Calculated properties

Task: estimate the rVV10 result for monoclinic ordered Sc0.5In0.25Al0.25N (space group C2/m).
Answer: harmonic average of the effective mass of holes over crystal directions 0.654 m0

Task: estimate the PBEsol result for monoclinic Na2WO2F4 (space group C2/m) (remark: doubtful).
Answer: harmonic average of the effective mass of holes over crystal directions 2.738 m0

Task: estimate the r2SCAN+rVV10+SOC result for K2BaSrI6 (space group C2/m).
Answer: harmonic average of the effective mass of holes over crystal directions 0.939 m0 and formation energy referenced to the Cmcm phases of KSrI3 and KBaI3 0.514 meV per atom

Q: What does optB88-vdW give for monoclinic C5H8Se3 (space group C2/c)?
A: The harmonic average of the effective mass of holes over crystal directions is 2.220 m0.